DFT results

KMgAuTe2 (Cmme) / r2SCAN + SOC / valence-band spin splitting 0.00 meV / valence-band spin-splitting coefficient α 0.00 eV Å / conduction-electron spin splitting 0.00 meV / linear spin-splitting coefficient of the conduction band 0.00 eV Å
CrN(100)/cubic GeTe(100) stack / r2SCAN+rVV10 with HSE06 band edges / barrier height for holes going from CrN to GeTe -0.594 eV / barrier height for electrons going from GeTe to CrN 0.743 eV
melt-quenched amorphous Al0.48Zr0.31La0.21O1.352N0.202 / r2SCAN+rVV10 (remark: a learned potential made the glass) / mean Born effective charge of aluminum 2.79 e / mean Born effective charge of lanthanum 4.15 e / mean Born effective charge of nitrogen -2.74 e / mean Born effective charge of oxygen -2.30 e / mean Born effective charge of zirconium 4.71 e
tetragonal Zn5AuPd4 (P4/mmm) / DFT-r2SCAN / incompressibility 154 GPa
tetragonal Ta4PuO12 (I4/mmm) / DFT-r2SCAN / E(VB) − E(VB−1) in the spin channel of the valence-band maximum 0.00 eV
hexagonal WC (P-6m2), holes / r2SCAN + SOC (remark: The undoped crystal's own electrons and holes change the coefficient by 10 μV/K or more up to 10²¹ per cm³ at 300 K, up to 10²¹ at 600 K and up to 10²¹ at 900 K, and the second set's often at heavier doping and lower temperature too. Those values hang on the overlap, and on giving electrons and holes the same relaxation time. r2SCAN can close a real gap. HSE06 gives these bands no gap) / max. power factor/τ (T = 300 K) 3.0 ×10¹⁰ W/(m K² s) / max. power factor/τ (T = 600 K) 11 ×10¹⁰ W/(m K² s) / max. power factor/τ (T = 900 K) 23 ×10¹⁰ W/(m K² s)
melt-quenched amorphous 40.8In2O3–26.8SnO2–19.7WO3–12.7SiO2 (mol%) / r2SCAN+rVV10 (remark: a learned potential made the glass) / mass density ρ_m 6.449 g/cm^3 / E 92.546 GPa / average coordination number of the cations 5.517 / average bond length d_avg 2.065 Å / energy of formation from the elements -1.975 eV per atom
Li6PO5I (F-43m), +3% biaxial strain in the (001) plane, other dimensions held / DFT-PBEsol / total energy per atom referenced to zero strain 8.214 meV atom⁻¹ / ⟨σ_∥⟩ (tension positive) 3.681 GPa
triclinic CuI2Br4 (P1) / DFT-HSE06 / largest absolute integrated magnetization in any Cu atomic sphere 0.44 Bohr magnetons
Li2TaNbO6 (P4mm) / DFT-HSE06 / calculated E_g^dir 3.62 eV / calculated E_g (with SOC) 3.56 eV / calculated lowest direct bandgap including spin-orbit interaction 3.62 eV
orthorhombic Cu2SiSe2Te (Imm2) / PET-MAD-S 1.6 (machine-learned potential) / frequency of the lowest Γ-point optical mode (negative values denote imaginary frequencies) 55.83 cm⁻¹ / average lattice thermal conductivity at 300 K 5.149 W m-1 K-1 / orientation-averaged phonon thermal conductivity at 300 K for isotopically pure material 5.232 W m-1 K-1
Sr2AlAsO6 (Fm-3m) / DFT-PBEsol / formation energy per atom -2.54 eV per atom
orthorhombic SnAlAgS4 (Imma) / r2SCAN + SOC (remark: The undoped crystal's own electrons and holes change the coefficient by 10 μV/K or more up to 10¹⁹ per cm³ at 900 K, and the second set's often at heavier doping and lower temperature too. Those values hang on the gap, and on giving electrons and holes the same relaxation time. r2SCAN usually makes a gap too narrow. HSE06 gives these bands a gap of 1.41 eV) / Seebeck coefficient α at 600 K without doping -362 uV/K / Seebeck coefficient α at 900 K without doping -250 uV/K
tetragonal Pd2PrSi2 (1 0 3) surface (I4/mmm) / DFT-r2SCAN / surface energy γ 1.27 J/m^2
monoclinic Nb2O5 (niobium pentoxide) (P21/m) / r2SCAN+rVV10 / mean Nb on-site force constant 559 N/m / mean O on-site force constant 244 N/m
rhombohedral V4SeS7 (R3m) / rVV10 / incompressibility 42 GPa
cubic Al2Sc6ON (Fm-3m) / DFT-r2SCAN / incompressibility 112 GPa
rhombohedral Cu9YLa2 (R-3m) / DFT-r2SCAN / principal component of the electric field gradient at the lanthanum site -8.01 ×10²¹ V/m² / EFG asymmetry (La) 0.00 / La quadrupolar coupling constant C_Q (absolute value) 39.9 MHz / highest zero-field quadrupole resonance frequency of the La nuclei 8.55 MHz / principal component of the electric field gradient at the yttrium site 7.83 ×10²¹ V/m² / EFG asymmetry (Y) 0.00
Zr3B4 (Immm) / DFT-r2SCAN / electronic DOS in a window of about ±0.2 eV centered on the Fermi energy 0.438 states/eV per atom
γ-UNa2F6 / r2SCAN+U / incompressibility 52 GPa
tetragonal Al2CuAsSe2 (1 0 0) surface (I-4m2) / r2SCAN+rVV10 / surface ionisation potential from a semi-local functional 5.11 eV / surface electron affinity (semilocal DFT) 3.89 eV
trigonal Mo2WSe2S4 (P3m1) / r2SCAN+rVV10 and r2SCAN / Fröhlich electron-phonon coupling parameter for holes 0.019 / binding energy of the hole polaron 0.74 meV / m* (hole polaron) 0.90 m_0
monoclinic CuGeSiP3 (Cc) / evGW0 from r2SCAN / minimum direct band gap (evGW0) 1.14 eV
monoclinic Ti4PAsBiSb (P2/m) / LAK / electronic DOS in a window of about ±0.2 eV centered on the Fermi energy 0.620 states/eV per atom